formula	space group	theory	in-plane (ab) hole effective mass [m_e]	hole effective mass along the c axis [m_e]
AuC2Li	P-6m2	r²SCAN	3.3	0.39